Crystal	Space group	Case	Method	Remark	Result
monoclinic PuLi2Cs2O4	C2/m	-	r2SCAN+U	-	Pu-site μ_spin magnitude (incl. SOC) 3.40 μB
monoclinic TaAgBaS4	P21/m	-	r2SCAN with spin–orbit coupling	-	VB spin splitting 0.00 meV; linear spin-splitting coefficient for holes 0.00 eV Å; conduction-band spin splitting Δc 0.00 meV; k-linear conduction-band spin-splitting coefficient 0.00 eV Å
monoclinic Sn2Ti8Sb	C2/m	-	r2SCAN with spin–orbit coupling	-	magnetic anisotropy energy density 0.070 MJ/m³; E_MAE 0.011 meV per magnetic atom
orthorhombic LuNbO4 (lutetium niobate)	Cmcm	-	MACE-MPA-0 (machine-learned potential)	-	formation energy -3.2 eV per atom
orthorhombic Zr6O11	Pmm2	-	DD-r2SCANH with spin-orbit coupling	-	lowest direct band-to-band transition energy minus band gap in DD-r2SCANH 0.47 eV
alpha-neodymium metaborate	-	vacant O site, on the 8f position with (x, y, z) = (0.11, 0.11, 0.71)	r2SCAN with HSE06 band edges	4f levels left out	ε(2+/0) − Ev 3.75 eV; Ec − ε(2+/0) 3.63 eV; ε(0/1-) − Ev 6.12 eV; Ec − ε(0/1-) 1.26 eV; ε(1-/2-) − Ev 6.27 eV; Ec − ε(1-/2-) 1.11 eV
MgHfAuZn	F-43m	-	r²SCAN	-	calculated VBM–CBM gap 0.0 eV
CaPbCl4	C2/m	-	LDA	doubtful	harmonic average of the effective mass of holes over crystal directions 0.901 m_0